[DFT (r2SCAN)] melt-quenched amorphous Hf–Si–N–O (18.2 at.% Hf, 18.2 at.% Si, 18.2 at.% N and 45.5 at.% O), Se_Si defect, averaged over sites, E_F = E_VBM, μ_Se from trigonal Se, μ_Si from elemental Si (remark: the same calculation in HSE06 failed its lab check in oxides; a learned potential made the glass): defect formation energy (q = +2) = 6.57 eV, defect formation energy (q = +1) = 6.89 eV, defect formation energy (q = 0) = 7.11 eV, defect formation energy (q = -1) = 8.68 eV